Calculated properties

Ba2BiCoO5 in Cmc21
functional: r²SCAN+U
Bi-site Vzz: -64.5 ×10²¹ V/m²
asymmetry parameter η of the Bi EFG tensor: 0.20
magnitude of the Bi quadrupole coupling constant: 659 MHz
highest nuclear quadrupole resonance frequency of bismuth: 109 MHz
Co-site Vzz: -7.31 ×10²¹ V/m²
asymmetry parameter η of the Co EFG tensor: 0.65

Ag6Au3Sn in P21/m
functional: r2SCAN meta-GGA
plasma energy ħω_p: 5.71 eV
r.m.s. Fermi speed: 9.02 ×10⁵ m/s
λ × ρ0: 14.3 ×10⁻¹⁶ Ω m²
ωp,min: 5.31 eV
maximum Drude plasma frequency: 6.21 eV
ρλ along the most favorable axis: 12.2 ×10⁻¹⁶ Ω m²